{"formula": "ordered Sr0.25Ca0.75S", "sg": "#123", "case": "[110] axis strained uniaxially by +1.5%", "xc": "PBEsol", "remark": "without LO-TO splitting", "highest Γ-point phonon frequency [cm-1]": 288}